Simulation summary

crystal  symmetry  case  method  result
BeP2  P21  carriers: electrons  full matrix elements in PBEsol, on HSE06's bands  electron mobility μ$_e$ (full matrix elements) 550 cm2/V·s
LaMn$_2$Al$_2$C  P4/mmm, no. 123  -  r2SCAN  L* 75; CIELAB a* 3; CIELAB yellow-blue coordinate b* 1; colour coordinate C* (CIELAB) 3
FeAu2F8  P21/c  -  r²SCAN+U  magnetisation μ$_{0M}$ 0.30 T; P(E$_F$) -100 %
BaAsF5  P-1  -  r²SCAN shifted to the HSE06 gap  long-wavelength index of refraction 1.59; clamped-ion dielectric permittivity ε(∞) 2.52; n at 589 nm 1.60; birefringence Δn at long wavelengths 0.072; birefringence Δn at 589 nm 0.077; Abbe no. 57
Ho$_2$HgO$_4$  C2/m, no. 12  at a temperature of 300 K  r2SCAN  cutoff frequency for 50% of the phonon heat transport in 100 nm grains 65 cm^-1; cutoff frequency for 90% of the phonon heat transport in 100 nm grains 180 cm^-1
Zn$_2$ZrS$_4$  R$\bar{3}$m, no. 166  -  r²SCAN+rVV10  total magnetic moment per atom 0.0 μ_B/atom
α-PbO$_2$  -  -  r2SCAN  rigidity modulus 46 GPa; Young's modulus (Y) 123 GPa
BaFe$_2$C$_2$  I4/mmm, no. 139  -  HSE06  lowest optical phonon frequency at Γ (imaginary shown as negative) 87.81 cm^-1
CaAg$_2$F$_6$(1$\bar{1}$0) surface  P$\bar{1}$, no. 2  top layer F, then F, F and CaAg$_2$  r²SCAN+rVV10  specific surface energy 0.4 J m⁻²
full-Heusler Co$_2$FeAl  -  biaxial ε$_∥$ = -1%, (001) plane  r2SCAN  lowest optical phonon frequency at Γ (imaginary shown as negative) 255.8 cm^-1
MnIn2SnO6  R-3  -  r²SCAN+U  rate of change of the band gap with pressure -65.5 meV/GPa; computed ∂E$_g$/∂(ln V) 6.65 eV; computed a$_V$ (lowest direct gap) 6.70 eV; d ln μ/d ln V of the magnetic moment μ 0.05; modulus of hydrostatic compression 101 GPa
La$_4$Zr$_3$ScBi$_2$Sb$_2$  C2, no. 5  -  HSE06  electronic density of states near the Fermi level (within about 0.4 eV) 1.034 states/eV per atom